Calculated properties

Compound & Symmetry & Theory & Result & experiment \\
\hline
Co$_{2}$FeNb & #123 & r²SCAN & local magnetic moment on Nb 0.04 μB; local magnetic moment on Fe 3.24 μB; local magnetic moment on Co 1.73 μB & - \\
Ni (nickel) & #166 & r²SCAN & speed of sound (longitudinal, polycrystalline) 6.186 km/s; isotropic aggregate V$_{S}$ 3.357 km/s; Debye temperature from elastic wave velocities 508.4 K & Ni (Fm-3m): longitudinal speed of sound 5850 m/s, transverse speed of sound 2.972 km/s (commercially pure), Debye temperature 390 K (295 K) \\
IO$_{3}$ScSr$_{2}$ & #129 & r²SCAN+rVV10 & electron band mass 0.65 m_e & - \\
BaCuInP2 & C2/m & r²SCAN & EFG V$_{zz}$ (Ba) -10.5 ×10²¹ V/m²; Ba-site field-gradient asymmetry parameter 0.28; magnitude of the Ba quadrupole coupling constant 60.1 MHz; maximum barium nuclear quadrupole resonance (NQR) frequency 30.4 MHz; EFG V$_{zz}$ (Cu) 2.31 ×10²¹ V/m²; Cu-site field-gradient asymmetry parameter 0.02 & - \\